First-principles data

LDA gives In3BiPt (Cm) a cell volume (10 atoms) of 256.3 Å³.

r2SCAN predicts that cubic Ta6AgSn (Pm-3, cubic) has a unit-cell volume (8 atoms) of 145.2 Å³.

MACE-MPA-0+D3(BJ) (machine-learned potential) predicts that monoclinic TaNbO2I4 (Cm, monoclinic) has a unit cell volume of 438.2 Å³ and a number of formula units Z of 2.

r2SCAN predicts that hexagonal Cu2Cr3TeS4 (P6/mmm, hexagonal) has a volume of the conventional unit cell of 239.1 Å³ and a number of atoms in the cell of 10.

MACE-MPA-0 (machine-learned potential) predicts that tetragonal NpAu2Si2 (I4/mmm, tetragonal) has a cell volume V of 186.8 Å³ and a number of formula units Z of 2.

r2SCAN gives monoclinic InAu2SbBi2 (Cm, monoclinic) (remark: doubtful: it relaxed to a cell whose proportions differ from the given one's by over 8%) a cell volume of 326.3 Å³ and a number of atoms in the cell of 12.

r2SCAN+rVV10 predicts that CuHgCdZnAlTe5 (P1) has a unit cell volume of 300.6 Å³, a number of atoms in the cell of 10 and a volume per atom of 30.06 Å³.

PBEsol gives rhombohedral B5PAsSb3 (R3m, rhombohedral) a unit cell volume (hexagonal axes) of 470.5 Å³, a number of atoms in the cell of 30 and a volume per atom of 15.68 Å³.